First-principles data

crystal & space group & method & result \\
\hline
Ga4SnSb2Te & I-42m, No. 121 & r2SCAN+rVV10 & unit cell volume (Z = 2) 464.2 Å³ \\
Ca4PBr5 & C2/m, No. 12 & r²SCAN & unit cell volume (Z = 2) 614.3 Å³ \\
KMn2Fe8GaAs4 & P2/m, No. 10 & r²SCAN & unit cell volume (Z = 1) 250.2 Å³ \\
LiNiC2O6 & R-3, No. 148 & r²SCAN & unit cell volume (hexagonal axes, Z = 3) 265.4 Å³ \\
Cr6Zn6B & Fd-3m & GGA-PBE & unit cell volume 1394 Å³; number of atoms in the cell 104 \\
Ag2S3 & R-3m, No. 166 & r2SCAN+D4 & unit cell volume (hexagonal axes) 264.4 Å³; number of atoms in the cell 15 \\
SrMn2As2 & P-3m1 & vdW-DF3-opt2 & unit cell volume (5 atoms) 108.6 Å³; volume per atom 21.72 Å³ \\
Ta4AlC3 MAX phase & - & optB88-vdW & unit cell volume 206.7 Å³; number of formula units Z 2 \\
Ba2PbTiO6 & Pm, No. 6 & r²SCAN & unit cell volume (30 atoms) 431.1 Å³ \\
Mg3CuGa2Al3 & P-62m & vdW-DF3-opt1 & unit cell volume 155.0 Å³; number of formula units Z 1 \\
TaSnSe4 & P2/m, No. 10 & vdW-DF-C09 & unit cell volume (Z = 1) 149.3 Å³; volume per atom 24.88 Å³ \\
Ge2SbAlSe5 & P3m1, No. 156 & rev-vdW-DF2 & unit cell volume 210.3 Å³; number of atoms in the cell 9 \\
FeNiSi & Pnma, No. 62 & r²SCAN & unit cell volume (Z = 4) 136.7 Å³ \\
Sc2AlN3 & P-3m1, No. 164 & rSCAN & unit cell volume 62.02 Å³; number of formula units Z 1 \\
Ge6S5Se & P2/m, No. 10 & r²SCAN & unit cell volume (12 atoms) 240.0 Å³ \\
ReO3-type ScF3 & - & MACE-MPA-0 (machine-learned potential) & unit cell volume 67.76 Å³; number of formula units Z 1 \\
GaAl3BSb5 & R3m & r²SCAN & unit cell volume (hexagonal axes) 817.1 Å³; number of atoms in the cell 30; volume per atom 27.24 Å³ \\
MoCoNi2Si5 & Imm2, No. 44 & PET-OMat-S (machine-learned potential) & unit cell volume (Z = 2) 245.4 Å³ \\
InGa2Te3 & Cm & PET-OMat-S+D3(BJ) (machine-learned potential) & unit cell volume (Z = 4) 755.1 Å³ \\
La5AgSe8 & I-4 & r2SCAN+rVV10 & unit cell volume 735.0 Å³; number of atoms in the cell 28 \\
K3AuH4 & Pmmn & r²SCAN & unit cell volume 295.5 Å³; number of atoms in the cell 16 \\
TaNbVN3 & Pm, No. 6 & r²SCAN & unit cell volume 121.7 Å³; number of formula units Z 2 \\
ordered HgSe0.5Te0.5 & Pmc2_1, No. 26 & SevenNet-0 (machine-learned potential) & unit cell volume (8 atoms) 271.9 Å³ \\
zinc-blende AlAs & - & MACE-MPA-0 (machine-learned potential) & unit cell volume 187.0 Å³; number of formula units Z 4 \\
Hf2RuN3 & I4/mmm & GGA-PBEsol & unit cell volume (Z = 2) 131.8 Å³; volume per atom 10.98 Å³ \\
HgCdSe2 & R3m, No. 160 & vdW-DF2 & unit cell volume (hexagonal axes) 797.1 Å³; number of formula units Z 6; volume per atom 33.21 Å³ \\
rhombohedral LaAlO3 & R-3c, No. 167 & MACE-MPA-0 (machine-learned potential) & unit cell volume (hexagonal axes) 335.2 Å³; number of formula units Z 6 \\
Rb3TaCO8 & Cm, No. 8 & GGA-PBEsol & unit cell volume 447.3 Å³; number of atoms in the cell 26; volume per atom 17.20 Å³ \\
YAgPb2S4 & P2/m, No. 10 & LDA & unit cell volume 178.9 Å³; number of formula units Z 1; volume per atom 22.36 Å³ \\
Na2LiTaS4 & P-42m, No. 111 & r2SCAN+rVV10 & unit cell volume (Z = 1) 280.8 Å³; volume per atom 35.10 Å³ \\
Pd2B & Pnnm, No. 58 & MACE-MPA-0 (machine-learned potential) & unit cell volume 78.62 Å³; number of atoms in the cell 6 \\
SnSi26C27 & F-43m, No. 216 & r2SCANh & unit cell volume (216 atoms) 2259 Å³ \\